First-principles data

Nd2(C2O4)(HPO3)2·4H2O (P-1) by DFT-r2SCAN (remark: 4f levels left out) → E_hull 114 meV per atom, theoretical density 3.02 g/cm³